Calculated properties

tetragonal AlCo2Ti (P4/mmm) / GGA-PBE / unit-cell volume: 49.59 Å³ / number of formula units Z: 1
monoclinic PuTl2KCl6 (P21/c) / r2SCAN+U / unit-cell volume: 651.6 Å³ / number of formula units Z: 2
rhombohedral VMg2Lu3S8 (R-3m) / r²SCAN / unit-cell volume (hexagonal axes, 42 atoms): 940.0 Å³
VMoN2 (P-6m2) / r²SCAN / unit-cell volume (8 atoms): 74.25 Å³ / volume per atom: 9.281 Å³
SrV2Sb2O7 (R32) / PBE+U / unit-cell volume (hexagonal axes): 663.8 Å³ / number of atoms in the cell: 36
tetragonal GaInAs2 (P4/mmm) / LDA / unit-cell volume (4 atoms): 80.94 Å³
rhombohedral AgNaF2 (R-3m) / r²SCAN / unit-cell volume (hexagonal axes, Z = 3): 159.7 Å³
tetragonal thallium gallium selenide (I4/mcm) / r2SCAN+rVV10 / unit-cell volume: 413.6 Å³ / number of atoms in the cell: 16
monoclinic PbAgSbSe3 (Cm) / r2SCAN+rVV10 / unit-cell volume: 307.3 Å³ / number of formula units Z: 2
orthorhombic WHfO4 (Cmmm) / r²SCAN / unit-cell volume: 143.0 Å³ / number of atoms in the cell: 12
tetragonal Mo2NiO6 (P42/mnm) / HSE / unit-cell volume: 191.2 Å³ / number of formula units Z: 2
hexagonal tantalum(III) nitride (P63/mmc) / PET-OMat-S (machine-learned potential) / unit-cell volume (4 atoms): 43.00 Å³ / volume per atom: 10.75 Å³
monoclinic SrBaH2Br4 (Pm) / PET-OMAD-S+D3(BJ) (machine-learned potential) / unit-cell volume: 205.6 Å³ / number of formula units Z: 1
scheelite-type potassium tetraoxotechnetate(VII) (I41/a) / r2SCAN+rVV10 / unit-cell volume: 389.3 Å³ / number of atoms in the cell: 24
orthorhombic In2Pu (Cmmm) / GGA-PBEsol (remark: not the ground state) / unit-cell volume: 142.1 Å³ / number of formula units Z: 2
tetragonal CuPt4CoRu2 (P4/mmm) / PET-OMat-S (machine-learned potential) / unit-cell volume (Z = 1): 113.6 Å³ / volume per atom: 14.20 Å³
tetragonal Au2Pd7Ta3 (I4/mmm) / r²SCAN / unit-cell volume (24 atoms): 374.2 Å³
tetragonal MnMg2F6 (P42/mnm) / r2SCAN+rVV10 / unit-cell volume: 206.1 Å³ / number of formula units Z: 2
hexagonal RhZr3Sc3Te2 (P-62m) / r²SCAN / unit-cell volume: 198.1 Å³ / number of atoms in the cell: 9
trigonal Th2YC (P-3m1) / r²SCAN / unit-cell volume: 110.1 Å³ / number of atoms in the cell: 4
orthorhombic IrSc3C4 (Immm) / SevenNet-0 (machine-learned potential) / unit-cell volume: 188.8 Å³ / number of formula units Z: 2
orthorhombic Ga4In6As3P3Sb4 (C222) / PET-OMat-S (machine-learned potential) / unit-cell volume: 1152 Å³ / number of atoms in the cell: 40
rhombohedral Sc3Y5As7P (R3m) / PET-OMAD-S (machine-learned potential) / unit-cell volume (hexagonal axes): 1059 Å³ / number of formula units Z: 3
trigonal Ta2V (P-3m1) / PET-OMat-S (machine-learned potential) / unit-cell volume (3 atoms): 50.57 Å³
YScAl2N4 (P1) / LDA / unit-cell volume: 168.2 Å³ / number of atoms in the cell: 16 / volume per atom: 10.51 Å³
monoclinic Al2CuAgS4 (Pc) / r²SCAN / unit-cell volume (Z = 2): 316.5 Å³
hexagonal GaMnZrC (P-6m2) / PET-OMat-S (machine-learned potential) / unit-cell volume: 111.8 Å³ / number of formula units Z: 2
tetragonal Pb2Pd (I4/mcm) / GGA-PBE / unit-cell volume (Z = 4): 300.7 Å³
rhombohedral Ga7As3Bi4 (R3m) / GGA-PBEsol / unit-cell volume (hexagonal axes): 1164 Å³ / number of formula units Z: 3 / volume per atom: 27.71 Å³
trigonal Mg3S2Se (P3m1) / PET-OMAD-S (machine-learned potential) / unit-cell volume (6 atoms): 142.1 Å³
SrAlSi2 (P-3m1) / r²SCAN / unit-cell volume: 183.0 Å³ / number of atoms in the cell: 8
rhombohedral GaIn3S6 (R3) / PBE0 / unit-cell volume (hexagonal axes): 630.7 Å³ / number of formula units Z: 3 / volume per atom: 21.02 Å³